According to Slack's formula on r²SCAN's elastic constants, NaTcO(AsO4) (C2/c) has a lattice thermal conductivity at 300 K from the Slack model of 4.7 W m-1 K-1. According to r2SCAN meta-GGA, HoOCl (#129) (at 600 K) has a lattice thermal conductivity along the a axis within a single 100 nm grain of 3.2 W m-1 K-1, a single-grain lattice thermal conductivity κ<sub>l</sub> (b axis, 100 nm grain) of 3.2 W m-1 K-1 and a grain-interior phonon thermal conductivity parallel to c at 100 nm grain size of 0.68 W m-1 K-1.